Within HSE06 + spin-orbit coupling, Cu2GeS3 (Imm2) is found to have an electron mass in the lightest direction of 0.18 m_e, an electron mass in the heaviest direction of 0.54 m_e, an electron density of states mass of 0.71 m_e, an effective density of conduction states at 300 K of 1.5e+19 per cm³, a hole mass of 0.58 m_e and a hole mass in the lightest direction of 0.25 m_e.